Computed values

We ran r2SCAN on Ag8 Hf1 Mg2 Ti1 (No. 71) and found that its conventional cell volume is 421.0 Å³ and its number of formula units Z is 2.
When Mo5 Sc1 (No. 65) is calculated with vdW-DF, the conventional cell volume is 202.7 Å³, the number of formula units Z is 2 and the volume per atom is 16.89 Å³.
We ran r2SCAN on Cu4In3Bi (C2/c) and found that its conventional cell volume (32 atoms) is 612.7 Å³ and its volume per atom is 19.15 Å³.
When Cd3ZnSe4 (P-43m) is calculated with PBEsol, the conventional cell volume is 215.6 Å³ and the number of atoms in the cell is 8.